Computed values

| compound | symmetry | theory | result |
|---|---|---|---|
| HfSn3O8 | No. 47 | DFT-PBE | cell volume 154.4 Å³; number of atoms in the cell 12 |
| LiGdMo2O8 (lithium gadolinium molybdate) | No. 82 | r2SCAN+U | cell volume 298.6 Å³; number of atoms in the cell 24 |
| NiCu2Al | No. 123 | EAM (force field) | cell volume 51.77 Å³; number of atoms in the cell 4; volume per atom 12.94 Å³ |
| Cs2AgBiCl6 double perovskite | Fm-3m | DFT-PBEsol | cell volume 1216 Å³; number of formula units Z 4; volume per atom 30.40 Å³ |
| SnGe2Pb2 | Cm | DFT-PBEsol | cell volume 636.5 Å³; number of formula units Z 4 |
| Lu2S3 (lutetium(III) sulfide) | No. 166 | r2SCAN+D3(BJ) | cell volume (hexagonal axes) 375.3 Å³; number of atoms in the cell 15 |
| YPdZnGa2 | No. 119 | DFT (r2SCAN) | cell volume (10 atoms) 180.9 Å³ |
| Cs4Co2Se3SF2 | Cm | DFT-PBEsol | cell volume (24 atoms) 548.1 Å³ |
| MgFe2As2 | P-4m2 | DFT (r2SCAN) | cell volume 99.60 Å³; number of atoms in the cell 5 |
| InF (indium monofluoride) | No. 225 | DFT-PBEsol | cell volume 159.6 Å³; number of formula units Z 4 |
| CaZrCo4Si4 | No. 12 | DFT-PBEsol | cell volume (20 atoms) 274.6 Å³ |
| BaAg2O2 | No. 141 | DFT-PBEsol | cell volume 362.9 Å³; number of atoms in the cell 20 |
| InAlAsBi | No. 17 | DFT-PBEsol | cell volume 238.2 Å³; number of atoms in the cell 8 |
| Mn5PtAs2 | No. 129 | r2SCAN+rVV10 | cell volume (32 atoms) 494.1 Å³; volume per atom 15.44 Å³ |
| CdGa2S2Se2 | No. 5 | SevenNet-l3i5 (machine-learned potential) | cell volume 355.2 Å³; number of atoms in the cell 14 |
| LaCuO2 | P63/mmc | DFT (r2SCAN) | cell volume 144.6 Å³; number of atoms in the cell 8; volume per atom 18.07 Å³ |
| Li2Sc3P3S | No. 156 | DFT (r2SCAN) | cell volume (Z = 3) 473.6 Å³ |
| Si2O3(OH)2 | No. 36 | r2SCAN+rVV10 | cell volume (Z = 4) 441.0 Å³; volume per atom 12.25 Å³ |
| PtAs2 (platinum diarsenide) | No. 205 | DFT-PBEsol | cell volume 214.2 Å³; number of atoms in the cell 12 |
| La2Cu2GeSn | No. 187 | DFT (r2SCAN) | cell volume 141.9 Å³; number of formula units Z 1; volume per atom 23.65 Å³ |
| RbNiWCl6 | P-6m2 | r2SCAN+U+rVV10 | cell volume (18 atoms) 506.7 Å³ |
| WMoSTe3 | No. 156 | rev-vdW-DF2 | cell volume (6 atoms) 139.7 Å³ |
| Sc2Au3Al | P-3m1 | DFT (r2SCAN) | cell volume (Z = 2) 218.5 Å³ |
| Sr2CuO2Cl2 (strontium copper oxychloride) | No. 139 | HSEsol | cell volume (Z = 2) 239.0 Å³ |